Formula & Space group & System & Functional & Result \\
\hline
Ge$_2$PtS$_2$Te$_2$ & C2/m, monoclinic & two-dimensional crystal, 3 layers thick & rVV10 & energy of cleavage 0.46 J/m² \\
KTlFe$_2$Br$_8$ & P$\bar{1}$, triclinic & - & r2SCAN+U+rVV10 & energy above the convex hull 39 meV per atom; volumetric mass density 3.93 g/cm3; heat of formation with spin-orbit effects included -0.898 eV atom⁻¹ \\
Sc$_3$Ni$_4$Sn$_2$Si$_2$ & Immm, orthorhombic & - & DFT-r2SCAN & V$_{zz}$ at the Si nucleus 2.47 ×10²¹ V/m²; Si quadrupolar asymmetry parameter η$_Q$ 0.99 \\
Hf$_5$Co$_6$Zn & Immm, orthorhombic & - & DFT-r2SCAN & formation energy -0.35 eV atom⁻¹ \\